First-principles data

[r2SCAN+rVV10] CoPtS₄ in P2/m, #10: unscreened Drude ħω_p = 3.24 eV, lowest principal unscreened plasma frequency = 2.48 eV, energy of the lowest-lying plasmon = 22.63 eV, absorptance averaged over the solar spectrum in the opaque limit = 53 %, visible light transmittance of a 10 nm film = 26 %, hyperbolic window width = 0.00 eV
[r²SCAN] Ag₂CaGa₃ in P6/mmm, #191: EFG V_zz (Ca) = 1.70 ×10²¹ V/m², EFG asymmetry parameter η at the Ca site = 0.00, Ca quadrupolar coupling constant C_Q (absolute value) = 1.68 MHz, highest zero-field quadrupole resonance frequency of the Ca nuclei = 0.360 MHz, EFG V_zz (Ag) = -3.52 ×10²¹ V/m², EFG asymmetry parameter η at the Ag site = 0.00
[r²SCAN] NbNi₂Ru in P4/mmm, #123: resistivity–mean free path product along the worst axis = 17.7 ×10⁻¹⁶ Ω m², charge-current spin polarization P_j = -9 %
[HSE] BiLaNi in F-43m, #216: lowest optical phonon frequency at Γ (imaginary shown as negative) = 115.2 cm^-1